DFT results

We ran r²SCAN on wurtzite ZnSe (P63mc) and found that its volume of the unit cell (4 atoms) is 91.04 Å³.

When CaPm31N31S (P1) is calculated with HSEsol, the unit-cell volume (Z = 1) is 1046 Å³ and the volume per atom is 16.34 Å³.

We ran AM05 on AgBiP2Se6 (R-3) (remark: it relaxed far from the starting structure) and found that its unit cell volume (hexagonal axes, 60 atoms) is 2515 Å³.

When AlTi (C2/m) is calculated with r²SCAN, the unit cell volume (20 atoms) is 360.2 Å³.

We ran r²SCAN+rVV10 on ScAg3Sb2 (Amm2) and found that its cell volume V is 3379 Å³, its number of formula units Z is 26 and its volume per atom is 21.66 Å³.

We ran PBE+U on CsCoGeO4 (Pna21) and found that its cell volume (Z = 4) is 523.9 Å³.

When Ti2WAl2C4 (P-6m2) is calculated with r²SCAN, the cell volume V (Z = 1) is 99.36 Å³.

When Ga3P2As (P-4m2) is calculated with PET-OMAD-S (machine-learned potential), the volume of the unit cell is 251.2 Å³ and the number of atoms in the cell is 12.

When Al5InNP3As2 (Pm) is calculated with r²SCAN, the cell volume V is 241.3 Å³, the number of atoms in the cell is 12 and the volume per atom is 20.11 Å³.

We ran r²SCAN on SrPtAuZn (R3m) and found that its cell volume (hexagonal axes) is 270.4 Å³, its number of formula units Z is 3 and its volume per atom is 22.54 Å³.

We ran rVV10 on TaW3S4Se4 (Imm2) and found that its unit-cell volume is 489.6 Å³ and its number of atoms in the cell is 24.

When Y3Pt (Pnma) is calculated with r²SCAN, the unit cell volume (16 atoms) is 448.6 Å³.

We ran SOGGA on ruthenium monoboride (P63/mmc) and found that its unit cell volume (Z = 2) is 39.50 Å³.

When Ni3In (P63/mmc) is calculated with r²SCAN-L, the cell volume is 103.4 Å³, the number of formula units Z is 2 and the volume per atom is 12.92 Å³.

When Li(CF4)3(PF6) (P-1) is calculated with r²SCAN+rVV10, the unit cell volume is 647.2 Å³ and the number of atoms in the cell is 46.

We ran HSEsol on Th3Si2 (P4/mbm) and found that its unit cell volume (Z = 2) is 251.0 Å³ and its volume per atom is 25.10 Å³.

We ran BEEF-vdW on SrLaAgSe3 (Cmcm) and found that its unit cell volume (24 atoms) is 686.6 Å³.

When LiMgAs (F-43m) is calculated with r²SCAN+rVV10, the conventional cell volume is 232.4 Å³, the number of formula units Z is 4 and the volume per atom is 19.37 Å³.

We ran GGA-PBEsol on Fe3Ag5CoNi (Pm) and found that its volume of the unit cell is 139.6 Å³ and its number of atoms in the cell is 10.

When SnSi2O6 (C2) is calculated with MACE-MPA-0 (machine-learned potential), the unit-cell volume (18 atoms) is 268.1 Å³.

We ran DFT-LDA on FeAu (P4/mmm) and found that its unit cell volume is 27.95 Å³ and its number of formula units Z is 1.

We ran r²SCAN on Ti6Ga2O (P-3m1) and found that its conventional cell volume is 132.0 Å³, its number of atoms in the cell is 9 and its volume per atom is 14.66 Å³.

We ran GGA-PBEsol on Mo5Ga2C3 (R-3m) and found that its cell volume (hexagonal axes) is 375.0 Å³, its number of atoms in the cell is 30 and its volume per atom is 12.50 Å³.

We ran BEEF-vdW on Mg3Zn3S4Se2 (P4mm) and found that its unit cell volume (12 atoms) is 223.0 Å³ and its volume per atom is 18.58 Å³.

We ran r²SCAN+rVV10 on SrCu2GeS4 (P3221) and found that its unit cell volume (24 atoms) is 489.1 Å³ and its volume per atom is 20.38 Å³.

When Zr2GeSeS4 (R3m) is calculated with HSE, the conventional cell volume (hexagonal axes) is 650.4 Å³ and the number of formula units Z is 3.

We ran GGA-PBEsol on InAl4Sb5 (I-4m2) and found that its unit cell volume is 603.7 Å³ and its number of formula units Z is 2.

When CrPt5 (Cmmm) is calculated with r²SCAN, the conventional cell volume (12 atoms) is 179.8 Å³.

When InGa3P4 (Pmm2) is calculated with GGA-PBEsol, the unit cell volume is 170.6 Å³ and the number of atoms in the cell is 8.

We ran r²SCAN+rVV10 on CsRb2P (Cmcm) and found that its unit cell volume is 576.8 Å³, its number of atoms in the cell is 16 and its volume per atom is 36.05 Å³.

When Re6CdGeC2 (P4/mmm) is calculated with GGA-PBE, the unit cell volume (Z = 1) is 138.2 Å³.

When tin(IV) sulfide (R-3m) is calculated with PET-MAD-S 1.6+D3(BJ) (machine-learned potential), the unit cell volume (hexagonal axes) is 618.9 Å³ and the number of formula units Z is 9.